Calculations on rhombohedral ordered Mg0.2Cd0.8S0.4Se0.6 (R3m) with PET-OMat-S (machine-learned potential) yield a C44 of 14.23 GPa, a Poisson's ratio from the Hill-averaged bulk and shear moduli of 0.347, a longitudinal sound velocity vl (polycrystalline) of 3.865 km s⁻¹, a transverse acoustic velocity vT in polycrystalline form of 1.869 km s⁻¹ and a θD from the mean sound velocity of 206.7 K.
Calculations on monoclinic RbPdTe (C2/m) with r2SCAN+rVV10 yield an unscreened free-carrier plasma energy ħω_p of 3.12 eV, a lowest of the three principal unscreened plasma energies of 0.12 eV, a lowest bulk plasmon energy of 2.18 eV, an above-plasmon transparency window width of 0.64 eV, a solar absorptance at zero transmittance of 67 % and a visible light transmittance of a 10 nm film of 84 %.
Calculations on monoclinic BiSe2 (bismuth diselenide) (C2/m) with r2SCAN+D3(BJ) (remark: doubtful) yield an effective mass of electrons of 0.23 m_e.
Calculations on the O 1s core level of orthorhombic Bi2SiO5 (bismuth metasilicate) (Cmc21) (reference: IrO2, in space group 136) with DFT-r2SCAN yield a binding energy relative to the valence band maximum of 528.58 eV, a XPS binding energy shift of -1.42 eV, an initial-state contribution to the core-level shift of -2.99 eV and a final-state contribution to the CLS of 1.58 eV.
Calculations on tetragonal CaTi2Ir2 (I4/mmm) with PET-OMat-S (machine-learned potential) yield a lowest zone-centre optic mode frequency (negative when imaginary) of 108.1 1/cm.
With DFT-r2SCAN, we obtain for tetragonal CaPu2Se4 (I-42d) a hole effective mass mh* in the (001) plane of 7.5 m_e and a hole effective mass along the c axis of 9.2 m_e.
Calculations on Mg4Rh7As6 (Im-3m) with DFT-r2SCAN yield a shear modulus G of 70 GPa and a Young's modulus of elasticity of 182 GPa.
With DFT-r2SCAN, we obtain for monoclinic Na2Ho2B2TeO10 (P21/c) a frequency of the highest polar LO mode of 1466 1/cm.
Calculations on triclinic C11H7AuIN (P-1) with r2SCAN+rVV10 yield an energy above the convex hull of 262 meV atom⁻¹, a cohesion energy of 5.22 eV per atom, a mass density of 3.00 g/cc and a formation energy with SOC of 0.076 eV per atom.
Calculations on AuGeTe (P21/c) with r2SCAN+rVV10 yield a resistivity × MFP, worst axis of 85.3 ×10⁻¹⁶ Ω m².
Calculations on tetragonal Li2Ba2Mn6P4OSe2 (I4/mmm) with DFT-r2SCAN yield a largest altermagnetic splitting between spin-up and spin-down bands of 0.65 eV, an avg. altermagnetic splitting ΔE_avg of 0.129 eV and an E(lowest non-altermagnetic order) − E(lowest altermagnetic order) of 0.1 meV per magnetic atom.
With DFT-HSE06, we obtain for a F atom occupying an O lattice site in geikielite (magnesium metatitanate) (remark: further charges may be stable) a (0/+) CTL above the VBM of 4.21 eV and a (0/+) CTL below the CBM of 1.10 eV.
With DFT-r2SCAN, we obtain for tetragonal Ir3Pd (I4/mmm) a density of states at the Fermi level with spin-orbit coupling of 1.14 per eV per atom.
With r2SCAN+rVV10, we obtain for orthorhombic KGa2Cl7 (Pna21) a K rms displacement from equilibrium along a, ⟨u_a²⟩^(1/2), at 298 K of 0.194 angstrom, a r.m.s. amplitude of vibration of potassium parallel to the b axis at 298 K of 0.217 angstrom, a √⟨u_c²⟩ of K at 298 K of 0.267 angstrom, a Ga rms displacement from equilibrium along a, ⟨u_a²⟩^(1/2), at 298 K of 0.162 angstrom, a r.m.s. amplitude of vibration of gallium parallel to the b axis at 298 K of 0.162 angstrom and a √⟨u_c²⟩ of Ga at 298 K of 0.167 angstrom.
Calculations on the cubic RuS2 (100)/tetragonal HfO2 (001) interface with r2SCAN+rVV10 with HSE06 band edges yield a VBM of RuS2 relative to HfO2 of 2.43 eV and a CBM of RuS2 relative to HfO2 of -2.12 eV.
Calculations on monoclinic ordered Rb0.5K0.5Cu2Cl2I (Pm) (under biaxial strain of +1.5% in the (100) plane) with DFT-HSE06 yield a lattice constant a of 7.280 angstrom, a b-axis lattice constant of 5.535 angstrom, a cell length c of 9.172 angstrom, a mass density of 3.757 g/cc, a mean nearest-neighbor separation of 2.562 angstrom and a smallest first-neighbour distance of copper of 2.378 angstrom.